DFT results

When monoclinic Br2CeI4K2 in C2/m is calculated with r²SCAN+rVV10, the Ce–Br nearest-neighbor distance is 2.77 Å, the Ce–I nearest-neighbor distance is 3.01 Å and the K–Br nearest-neighbor distance is 3.28 Å.
When hexagonal Au6CaGa4 in P-6 is calculated with DFT (r2SCAN), the Au–Ga nearest-neighbor distance is 2.50 Å and the Ca–Au nearest-neighbor distance is 3.02 Å.
We ran DFT (r2SCAN) on monoclinic AcN4SrTc in P2_1/m and found that its Tc–N nearest-neighbor distance is 1.80 Å, its Ac–N nearest-neighbor distance is 2.60 Å and its Sr–N nearest-neighbor distance is 2.65 Å.
We ran DFT (r2SCAN) on orthorhombic PdY3Zn3 in Imm2 and found that its Pd–Zn nearest-neighbor distance is 2.53 Å, its minimum Zn–Zn interatomic distance is 2.57 Å, its Y–Pd nearest-neighbor distance is 2.91 Å and its Y–Zn nearest-neighbor distance is 2.98 Å.
We ran DFT (r2SCAN) on tetragonal CaPt2SiZn in P4/nmm and found that its Pt–Si nearest-neighbor distance is 2.34 Å, its Pt–Zn nearest-neighbor distance is 2.60 Å and its Ca–Pt nearest-neighbor distance is 3.09 Å.
We ran DFT (r2SCAN) on hexagonal Cu2EuGa3 in P6/mmm and found that its Cu–Ga nearest-neighbor distance is 2.55 Å and its Eu–Cu nearest-neighbor distance is 3.10 Å.
We ran r²SCAN+U on trigonal Br6KPuSc in P-31c and found that its Sc–Br nearest-neighbor distance is 2.69 Å, its Pu–Br nearest-neighbor distance is 2.98 Å and its K–Br nearest-neighbor distance is 3.29 Å.
We ran DFT (r2SCAN) on HoCuO3 in Pbcm and found that its Cu–O nearest-neighbor distance is 1.80 Å and its Ho–O nearest-neighbor distance is 2.28 Å.
We ran DFT (r2SCAN) on tetragonal AuBaCuGe2 in I-4m2 and found that its Au–Ge nearest-neighbor distance is 2.60 Å, its Cu–Ge nearest-neighbor distance is 2.60 Å and its Ba–Ge nearest-neighbor distance is 3.47 Å.
We ran DFT (r2SCAN) on monoclinic C4FeLa3 in C2/m and found that its minimum C–C interatomic distance is 1.34 Å, its Fe–C nearest-neighbor distance is 1.82 Å and its La–C nearest-neighbor distance is 2.61 Å.
When Sc2AgSe in Cmcm is calculated with DFT (r2SCAN), the Sc–Se nearest-neighbor distance is 2.69 Å and the minimum Ag–Ag interatomic distance is 2.79 Å.
When tetragonal Pd5SnTe2 in I4/mmm is calculated with r²SCAN+rVV10, the Pd–Te nearest-neighbor distance is 2.64 Å, the minimum Pd–Pd interatomic distance is 2.81 Å and the Pd–Sn nearest-neighbor distance is 2.81 Å.
When V3Mo4 in R-3 is calculated with DFT (r2SCAN), the V–Mo nearest-neighbor distance is 2.64 Å and the minimum Mo–Mo interatomic distance is 2.66 Å.
When monoclinic Ag2Cl8InSn in P2/m is calculated with r²SCAN+rVV10, the In–Cl nearest-neighbor distance is 2.48 Å, the Sn–Cl nearest-neighbor distance is 2.56 Å and the Ag–Cl nearest-neighbor distance is 2.63 Å.
When tetragonal FNa5O16Si4Sm4 in I-4 is calculated with DFT (r2SCAN), the Si–O nearest-neighbor distance is 1.62 Å, the Sm–O nearest-neighbor distance is 2.32 Å, the Na–O nearest-neighbor distance is 2.40 Å and the Sm–F nearest-neighbor distance is 2.56 Å.
We ran DFT (r2SCAN) on rhombohedral Li8NpS6 in R-3 and found that its Li–S nearest-neighbor distance is 2.39 Å and its Np–S nearest-neighbor distance is 2.70 Å.
We ran r²SCAN+rVV10 on triclinic GaSe2 in P-1 and found that its Ga–Se nearest-neighbor distance is 2.35 Å.
We ran r²SCAN+rVV10 on monoclinic Mn(C4H4N2)2(SeCN)2 in C2/m and found that its C–H nearest-neighbor distance is 1.08 Å, its C–N nearest-neighbor distance is 1.18 Å, its C–Se nearest-neighbor distance is 1.77 Å and its Mn–N nearest-neighbor distance is 2.12 Å.
We ran DFT (r2SCAN) on MnAu5 in P4/mmm and found that its Mn–Au nearest-neighbor distance is 2.76 Å and its minimum Au–Au interatomic distance is 2.89 Å.
We ran r²SCAN+rVV10 on LaGaBi2 in P4/mmm and found that its Ga–Bi nearest-neighbor distance is 3.40 Å and its La–Bi nearest-neighbor distance is 3.40 Å.
We ran r²SCAN+rVV10 on monoclinic IrPd5Se12 in C2/m and found that its Ir–Se nearest-neighbor distance is 2.48 Å and its Pd–Se nearest-neighbor distance is 2.51 Å.
We ran DFT (r2SCAN) on MgIn2Sn in Cmmm and found that its minimum In–In interatomic distance is 3.16 Å and its Mg–Sn nearest-neighbor distance is 3.16 Å.
When C16H20S2Si2 in P21/c is calculated with r²SCAN+rVV10, the C–H nearest-neighbor distance is 1.08 Å, the minimum C–C interatomic distance is 1.22 Å, the C–S nearest-neighbor distance is 1.72 Å and the Si–C nearest-neighbor distance is 1.83 Å.
We ran DFT (r2SCAN) on orthorhombic AgY in Cmcm and found that its minimum Ag–Ag interatomic distance is 2.97 Å and its Y–Ag nearest-neighbor distance is 3.07 Å.